DFT results

When NbW2MoB4 (Amm2) is calculated with r2SCAN, the λ is 0.453 and the electron mean free path at 300 K is 7.712 nm.

We ran PBEsol on Nb2N (diniobium nitride) (Pnnm) and found that its λ is 0.458 and its electron mean free path at 300 K is 5.953 nm.